First-principles data

When orthorhombic copper silicide Cu₃Si (space group Cmmm, No. 65) is calculated with r²SCAN, the E above hull is 92 meV/atom, the E_coh is 4.07 eV/atom, the electronic density of states at the Fermi level N(E_F) is 0.27 per eV per atom, the bare electronic specific heat coefficient γ is 2.56 mJ/(mol K²) and the mass density is 7.77 g/cm^3.
When tetragonal B₂PN (space group I-42d, No. 122) is calculated with PET-OMAD-S (machine-learned potential), the standard entropy at 298.15 K is 29.560 J/(mol K).
We ran r²SCAN on trigonal Ta₁₀Ge₆C (space group P-31m, No. 162) and found that its E above hull is 0.0 meV/atom, its E_coh is 6.96 eV/atom, its electronic density of states at the Fermi level N(E_F) is 0.48 per eV per atom, its bare electronic specific heat coefficient γ is 19.4 mJ/(mol K²), its mass density is 14.07 g/cm^3 and its formation energy per atom including spin-orbit coupling is -0.464 eV/atom.
We ran r2SCAN, harmonic on Pd2AsTe (space group P-6m2) (element: Te) and found that its upper bound over lower bound of the lowest forbidden phonon frequency range (DFT-r2SCAN, 1 if there is none) is 1.06, its zero-point energy (ZPE) calculated with r2SCAN is 20.5 meV/atom, its harmonic vibrational entropy at 298 K from r2SCAN is 175.2 J/(mol K), its tellurium phonon band centre ω_av (r2SCAN) is 107 cm-1 and its ⟨F⟩_Te (r²SCAN) is 102 N/m.
When orthorhombic YNi₂Au₃ intermetallic (space group C222₁, No. 20) is calculated with PET-MAD, harmonic, on a structure that the potential relaxed and DFT didn't, the upper-to-lower edge frequency ratio of the lowest phonon band gap (machine-learning potential, 1 if no gap) is 1, the ZPE (MLIP) is 23.3 meV/atom and the MLIP vibrational entropy S_vib at 298 K is 246.0 J/(mol K).
When orthorhombic CuSbSe(100) surface (space group Pmn2₁, No. 31) (9.6 Å thick layer) is calculated with PBEsol+DMFT, the electronic specific heat coefficient is 2.481 mJ/(mol K²).
When monoclinic vanadium nickel arsenide V₃Ni₄As₄ (space group Pm, No. 6) is calculated with r²SCAN, the E above hull is 0.0 meV/atom, the E_coh is 4.49 eV/atom, the electronic density of states at the Fermi level N(E_F) is 0.45 per eV per atom, the bare electronic specific heat coefficient γ is 11.8 mJ/(mol K²) and the mass density is 7.42 g/cm^3.
We ran r²SCAN on Au-alloyed AgIn (Au site fraction 3/10 on the Ag sublattice) (remark: it fails the test of stability) and found that its reaction volume change ΔV/V_0 (elements → compound) is -2.32 %, its enthalpy of formation from the elements is -0.0638 eV/atom and its signed distance to the convex hull of competing phases (negative if stable) is 0.10 eV/atom.
When orthorhombic nickel cobalt selenide Ni₂CoSe₆ (space group Pbca, No. 61) (double counting: fixed, bands: r2scan, kelvin: 600) is calculated with r2SCAN+DMFT at 600 K with a fixed double counting, the spectral weight on magnetic ions normalised to the total at the poorer edge of the DMFT energy gap, assigned 0 if there is no gap or a broad band sets it is 0.00 % and the electronic heat capacity coefficient by DMFT is 32.4 mJ/(mol K²).
We ran r²SCAN on tetragonal BaPt₄Ga₄ intermetallic (space group P4₂/nmc, No. 137) and found that its E above hull is 55 meV/atom, its E_coh is 4.78 eV/atom, its electronic density of states at the Fermi level N(E_F) is 0.36 per eV per atom, its bare electronic specific heat coefficient γ is 7.65 mJ/(mol K²), its mass density is 11.48 g/cm^3 and its formation energy per atom including spin-orbit coupling is -0.736 eV/atom.
When cubic vanadium nickel nitride V₃NiN (space group Pm-3m, No. 221) (in the V₃PtN lattice) is calculated with PBEsol+DMFT, the electronic specific heat coefficient is 18.875 mJ/(mol K²).
We ran r²SCAN on tetragonal UZrRh₆ intermetallic (space group P4/mmm, No. 123) and found that its E above hull is 0.0 meV/atom, its E_coh is 6.23 eV/atom, its electronic density of states at the Fermi level N(E_F) is 0.66 per eV per atom, its bare electronic specific heat coefficient γ is 12.40 mJ/(mol K²), its mass density is 12.69 g/cm^3 and its formation energy per atom including spin-orbit coupling is -0.784 eV/atom.
When orthorhombic Sr₅Si₂As₆ (space group Pbam, No. 55) is calculated with r2SCAN+rVV10, the E above hull is 70 meV/atom, the E_coh is 3.94 eV/atom, the electronic density of states at the Fermi level N(E_F) is 0.018 per eV per atom, the bare electronic specific heat coefficient γ is 0.5 mJ/(mol K²) and the mass density is 4.50 g/cm^3.
When tetragonal TaNi₄ intermetallic (space group I4/m, No. 87) is calculated with r²SCAN, the E above hull is 55 meV/atom, the E_coh is 5.53 eV/atom, the electronic density of states at the Fermi level N(E_F) is 1.18 per eV per atom, the bare electronic specific heat coefficient γ is 13.95 mJ/(mol K²), the mass density is 11.77 g/cm^3 and the formation energy per atom including spin-orbit coupling is -0.223 eV/atom.
When orthorhombic yttrium gallium silicide Y₃Ga₃Si₂ (space group Cmcm, No. 63) is calculated with r²SCAN, the E above hull is 60 meV/atom, the E_coh is 4.51 eV/atom, the electronic density of states at the Fermi level N(E_F) is 0.44 per eV per atom, the bare electronic specific heat coefficient γ is 8.32 mJ/(mol K²) and the mass density is 5.30 g/cm^3.
Measurements on Ge (Fd-3m) find a linear thermal expansion coefficient of 6.1 10⁻⁶/K (273 to 373 K), a Grüneisen parameter of 0.72 (at normal volume (V/V0 = 1)), a heat capacity of 22.5 J/(mol K) (historical 1886 measurement) and a standard entropy of 31.08 J/(mol K) (diamond, 298 K). When diamond-cubic Ge (space group Fd-3m, No. 227) is calculated with PET-OMAD-S (machine-learned potential), the mean linear expansion coefficient α at room temperature is 5.968 10⁻⁶/K, the Grüneisen parameter at room temperature is 0.671, the C_P(T = 300 K) is 23.27 J/(mol K) and the standard entropy at 298.15 K is 32.93 J/(mol K).
When orthorhombic potassium sodium manganese oxide KNaMnO₂ (space group Cccm, No. 66) is calculated with r2SCAN+U, the vibrational contribution to the entropy at 50 K is 12.0 J/(mol K), the vibrational contribution to the entropy at 100 K is 40.5 J/(mol K), the vibrational contribution to the entropy at 200 K is 94.5 J/(mol K), the vibrational contribution to the entropy at 298 K is 135.5 J/(mol K), the vibrational contribution to the entropy at 600 K is 216.5 J/(mol K) and the vibrational contribution to the entropy at 1000 K is 278.5 J/(mol K).
We ran r²SCAN on trigonal YScCSe (space group P-3m1, No. 164) and found that its E above hull is 41 meV/atom, its E_coh is 5.93 eV/atom, its electronic density of states at the Fermi level N(E_F) is 0.02 per eV per atom, its bare electronic specific heat coefficient γ is 0.20 mJ/(mol K²) and its mass density is 5.09 g/cm^3.
When L12 TiPd₃ is calculated with PBEsol+DMFT, the electronic specific heat coefficient is 3.992 mJ/(mol K²).
When orthorhombic CaMg₇Ni₅ intermetallic (space group Imm2, No. 44) is calculated with r²SCAN, the E above hull is 72 meV/atom, the E_coh is 2.94 eV/atom, the electronic density of states at the Fermi level N(E_F) is 0.50 per eV per atom, the bare electronic specific heat coefficient γ is 15.5 mJ/(mol K²) and the mass density is 3.89 g/cm^3.
We ran PBEsol+DMFT on rhombohedral hafnium vanadium sulfide Hf₂VS₆ (space group R-3, No. 148) (at 1 gigapascals) and found that its electronic specific heat coefficient is 43.425 mJ/(mol K²).
We ran r²SCAN on tetragonal Ca₅Mg₃ intermetallic (space group P4/mmm, No. 123) and found that its E above hull is 18 meV/atom, its E_coh is 2.00 eV/atom, its electronic density of states at the Fermi level N(E_F) is 0.90 per eV per atom, its bare electronic specific heat coefficient γ is 16.96 mJ/(mol K²) and its mass density is 1.65 g/cm^3.
When orthorhombic Ti₁₂In₃Bi intermetallic (space group Pmmm, No. 47) is calculated with r²SCAN, the E above hull is 8 meV/atom, the E_coh is 4.29 eV/atom, the electronic density of states at the Fermi level N(E_F) is 0.79 per eV per atom, the bare electronic specific heat coefficient γ is 29.8 mJ/(mol K²), the mass density is 6.30 g/cm^3 and the formation energy per atom including spin-orbit coupling is -0.181 eV/atom.
When monoclinic Ba₂AgZn₆Ga intermetallic (space group C2/m, No. 12) is calculated with r²SCAN, the E above hull is 88 meV/atom, the E_coh is 2.08 eV/atom, the electronic density of states at the Fermi level N(E_F) is 0.45 per eV per atom, the bare electronic specific heat coefficient γ is 10.7 mJ/(mol K²) and the mass density is 6.09 g/cm^3.